Task: estimate the HSE06 result for Rb3NaMnCl6 (R-3m).
Answer: calculated Eg^dir 5.02 eV

Task: estimate the HSE06 result for Cu2InGaSe4 (I-4).
Answer: calculated Eg^dir 1.08 eV and calculated fundamental gap including spin–orbit effects 0.99 eV

Q: What does GW (G₀W₀@r²SCAN) give for ecandrewsite (ZnTiO3)?
A: The calculated Eg^dir is 5.08 eV, the spectral weight of the quasiparticle peak at the VBM is 0.75, the spectral weight of the quasiparticle peak at the CBM is 0.74, the calculated fundamental gap including spin–orbit effects is 5.06 eV and the calculated minimum direct band gap with spin-orbit coupling is 5.08 eV.
Measurements on ZnTiO3 (R-3) find a band gap of 3.1 eV and a band gap of 3.06 eV.

Q: What does HSE06 give for C10H10Cl2N2Si (P-1)?
A: The calculated Eg^dir is 3.61 eV and the calculated fundamental gap including spin–orbit effects is 3.57 eV.

Task: estimate the GW (G₀W₀@r²SCAN) result for Sr2Sb2O7 (Imma).
Answer: calculated Eg^dir 4.36 eV, spectral weight of the quasiparticle peak at the VBM 0.77, spectral weight of the quasiparticle peak at the CBM 0.83, calculated fundamental gap including spin–orbit effects 4.05 eV and calculated minimum direct band gap with spin-orbit coupling 4.36 eV
Measurements on it find a band gap of 4.0 eV (weberite).

Task: estimate the HSE06 result for Li2CaZnF6 (R3).
Answer: calculated Eg^dir 8.27 eV and calculated fundamental gap including spin–orbit effects 8.18 eV

Task: estimate the r²SCANh result for Na2O (Fm-3m).
Answer: calculated Eg^dir 3.41 eV, ρ 2.50 g/cm3 and decomposition energy (negative if stable) -385 meV/atom
Experimentally, Na2O (Fm-3m) has a density of 2.395 g/cm³.

Task: estimate the HSE06 result for Ba2MgMo4O10(SeO3)4 (P1).
Answer: calculated Eg^dir 2.22 eV